Calculated properties

compound & symmetry & system & functional & result & measured \\
\hline
La$_7$Pd$_2$Zn & P4/mbm, #127 & - & r2SCAN & distance to the convex hull 0.0 meV per atom; cohesive energy 4.15 eV/atom; crystal density 6.74 g/cm3 & - \\
YMg$_9$Au$_3$ & C2/m, #12 & - & r2SCAN & volume-normalised absorption cross-section of a small spherical particle in water over 400–700 nm 16 μm²/μm³; volume-normalised absorption cross-section of a small spherical particle in water over 700–1350 nm 4.2 μm²/μm³ & - \\
Al$_2$Se$_3$ & Cc, #9 & - & r2SCAN & modulus of elasticity in shear 22.8 GPa; E 55.7 GPa; Poisson's ratio (μ) 0.22; crystal density 3.81 g/cm3; bulk modulus −V(∂P/∂V) 32.0 GPa; A^U 0.31 & density = 3.91 g/cm³ (monoclinic) \\
CaGeSe$_2$ & Pmn2$_1$, #31 & - & r²SCAN+rVV10 & Ge–Se nearest-neighbor distance 2.64 Å; Ca–Se nearest-neighbor distance 2.90 Å & - \\
(0001)-oriented NaNdS$_2$ surface & R-3m, #166 & - & r²SCAN+rVV10 & γ$_{surf}$ 0.61 J/m2 & - \\
Ag$_2$ScAlO$_4$ & P-3m1, #164 & at 300 kelvin & r2SCAN & cubic anharmonic force as a percentage of the harmonic force at classical thermal displacements 16; Γ$_{4ph}$ as a percentage of Γ$_{total}$ for heat-carrying phonons 13; percentage contribution of tunneling to thermal conductivity 1 & - \\
HfTi$_2$FeOs$_2$Al$_6$ & Imm2, #44 & - & MACE-MPA-0 (machine-learned potential) & speed of sound (shear waves, polycrystal) 2.247 km s⁻¹; θ$_D$ from elastic constants 307.6 K & - \\
(001)-oriented Ba$_2$SrO$_3$ surface & Immm, #71 & terminated by half a plane of SrO over O, from the bulk band edges & r2SCAN & VBM depth below vacuum 3.48 eV & - \\
Mo(O$_2$)F$_5$ & Immm, #71 & - & r²SCAN+rVV10 & bulk modulus −V(∂P/∂V) 10.8 GPa & - \\
Ti$_2$Si$_3$C$_5$ & P3m1, #156 & - & PET-MAD-S 1.6 (machine-learned potential) & lowest Γ-point phonon frequency excluding acoustic modes (imaginary reported as negative) 105.8 1/cm; average lattice thermal conductivity at 300 K 110.5 W/(m K); phonon thermal conductivity κ$_{ph}$ in the plane normal to c at 300 K 141.3 W/(m K); lattice thermal conductivity κ$_L$ along c at 300 K 48.91 W/(m K); κ$_l$,avg (300 K, no isotope scattering) 126.3 W/(m K) & - \\
potassium tantalate/K$_{0.5}$Na$_{0.5}$Ta$_{0.25}$Sb$_{0.75}$O$_3$ heterostructure, strained to SrTiO$_3$ (001) & - & - & a dielectric-dependent hybrid with spin–orbit coupling & barrier height for holes going from KTaO$_3$ to K$_{0.5}$Na$_{0.5}$Ta$_{0.25}$Sb$_{0.75}$O$_3$ 0.415 eV; calculated E$_g$(KTaO$_3$) 3.85 eV; calculated E$_g$(K$_{0.5}$Na$_{0.5}$Ta$_{0.25}$Sb$_{0.75}$O$_3$) 3.97 eV & - \\
Na2Fe(PO4)F & Pbcn & - & r²SCAN+U & average Na Bader charge 0.89 e; average Fe Bader charge 1.53 e; average P Bader charge 3.87 e; average O Bader charge -1.59 e; average F Bader charge -0.84 e & - \\